[r2SCAN] Ni7Ge4 (P-6m2): spectral width of the indefinite-permittivity range = 0.12 eV, average interband contribution to Im(ε) in the 800–2500 nm range = 27
[r2SCAN] tetragonal CaLa2Cu (P4mm, #99): spectral width of the indefinite-permittivity range = 0.00 eV, average interband contribution to Im(ε) in the 800–2500 nm range = 41